{"formula": "WMo3Te4Se4", "sg": "P3m1", "xc": "r²SCAN+rVV10 and r²SCAN", "mean polar LO phonon energy [meV]": 31}
{"formula": "monoclinic Tm₃Co₂Ge₄", "sg": "C2/m", "xc": "r2SCAN meta-GGA", "formation energy per atom [eV atom⁻¹]": -0.72}